Simulation summary

calcium carbodiimide (#166)
functional: DFT (PBEsol)
remark: doubtful
isotropically averaged linear thermal expansion coefficient (TEC) at room temperature: 8.984 ppm/K
CTE ∥ c at room temperature: -0.059 ppm/K
Grüneisen coefficient at a temperature of 300 K: 0.941

Ga11 O17 Rb1 (#194)
functional: r2SCAN meta-GGA
crystallographic density Dx: 5.35 g/cm3
crystal binding energy relative to isolated atoms: 4.86 eV/atom

Al3 Ir1 (#194), biaxial ε∥ = -4.5%, (0001) plane
functional: r2SCAN meta-GGA
density of states N(E) averaged over approximately EF ± 0.2 eV: 0.199 states/eV per atom
strain energy: 98.22 meV/atom
direction-averaged in-plane stress σip (positive for tension): -25.20 GPa

AuCu3-type LuPd3
functional: PET-OMat-S (machine-learned potential)
min. optical phonon freq. at Γ (imag. as negative): 106.6 1/cm